| crystal | functional | result |
|---|---|---|
| La(111) on top of Nb2C(01−11) | r2SCAN+rVV10 | ideal work of separation (W_sep) 2.74 J/m²; effective work of adhesion min(W_sep, 2γ_metal) 1.70 J/m²; Young contact angle θY 0 degrees; vertical distance across the interface 2.52 angstrom |
| P63/mmc Ru(0001) on Pm-3m HoTl(111) | r2SCAN+rVV10 | separation work 3.10 J/m²; shortest interatomic distance across the interface 2.44 angstrom; work function difference (Ru minus HoTl) 2.24 eV |